{"formula": "NiPd₄In₅", "sg": "P4/mmm, tetragonal", "xc": "r²SCAN", "net magnetic moment [μB per formula unit]": 0.00}
{"formula": "Tl₂Ag₂HfSe₄", "sg": "C222, orthorhombic", "xc": "r2SCAN+rVV10", "net magnetic moment [μB per formula unit]": 0.00}
{"formula": "La₃CoZn", "sg": "P2₁/m, monoclinic", "xc": "r²SCAN", "remark": "the magnetic order is undecided", "net magnetic moment [μB per formula unit]": 0.68}
{"formula": "Li2YSn", "sg": "Fm-3m", "xc": "r²SCAN", "net magnetic moment [μB per formula unit]": 0.00}
{"formula": "CrOCl", "sg": "Pmmn, orthorhombic", "xc": "PBE0", "net magnetic moment [μB per formula unit]": 3.0}
{"formula": "Rb₃Ga₂As₂", "sg": "Immm, orthorhombic", "xc": "vdW-DF-cx", "net magnetic moment [μB per formula unit]": 0.00}
{"formula": "Y₃TaN₄", "sg": "Cmmm, orthorhombic", "xc": "r²SCAN", "net magnetic moment [μB per formula unit]": 0.00}
{"formula": "TlAl₇Cr₈Sb₈O₄₈", "sg": "Cmm2, orthorhombic", "xc": "r2SCAN+U", "remark": "the magnetic order is undecided", "net magnetic moment [μB per formula unit]": 16.00}
{"formula": "Fe₄Se₃F₅", "sg": "Cmcm, orthorhombic", "xc": "r²SCAN", "remark": "not the ground state", "net magnetic moment [μB per formula unit]": 15.74}
{"formula": "ZrVN2", "sg": "P4/mmm", "xc": "r²SCAN", "remark": "doubtful; another spin order may be lower", "net magnetic moment [μB per formula unit]": 2.02}
{"formula": "Hf6Ni16Ge7", "sg": "Fm-3m", "xc": "r²SCAN", "net magnetic moment [μB per formula unit]": 0.00}
{"formula": "Ti₃O₅F₂", "sg": "I4̄m2, tetragonal", "xc": "vdW-DF3-opt2", "net magnetic moment [μB per formula unit]": 0.00}